r2SCAN meta-GGA run on PtSn₄ (No. 152) finished: formation energy = -0.18 eV per atom
r2SCAN meta-GGA run on La3Co2Ga3 (C2/m) finished: unscreened Drude plasma energy = 2.67 eV, minimum unscreened ħω_p over polarizations = 2.32 eV, first (lowest) plasmon energy = 12.97 eV, −ε′/ε″ (633 nm) = 0.02, solar absorptivity of the opaque material = 43 %, luminous transmittance T_lum for a 10 nm thin film = 22 %
r2SCAN+rVV10 with HSE06 band edges run on In(101) on TeO2(101) (paratellurite structure) finished: Schottky barrier height for electrons = 1.37 eV
HSE06 with spin–orbit coupling run on InGeTe3 (R-3) finished: relaxation-time-normalized electrical conductivity of the undoped crystal at 600 K = 0.00056 ×10¹⁸ per Ω m s, relaxation-time-normalized electrical conductivity of the undoped crystal at 900 K = 0.026 ×10¹⁸ per Ω m s